Compound  Space group  System  Functional  Remark  Result
tetragonal SrCu₂O₂(100) covered by cubic YZn(110)  -  -  r²SCAN+rVV10  -  shortest distance across the interface 2.09 Å; interface dipole potential step ΔV 1.11 eV
rhombohedral ordered ZnSe₀.₇₅S₀.₂₅  No. 160  holmium-for-zinc substitution, site 3a at 0 0 0.74  HSE06  4f levels left out  trap level E_t − E_v (+/0) 2.45 eV; trap depth E_c − E_t (+/0) 0.03 eV
HP-clinoenstatite magnesium metasilicate  -  interstitial silicon  DD-RSH-CAM  -  trap level E_t − E_v (4+/3+) 4.04 eV; trap depth E_c − E_t (4+/3+) 4.95 eV; trap level E_t − E_v (3+/2+) 4.96 eV; trap depth E_c − E_t (3+/2+) 4.03 eV; trap level E_t − E_v (2+/0) 5.95 eV; trap depth E_c − E_t (2+/0) 3.04 eV
monoclinic C₄H₆F₄O₂  No. 14  -  r²SCAN+rVV10  -  energy separation ΔE to the next valence band 0.00 eV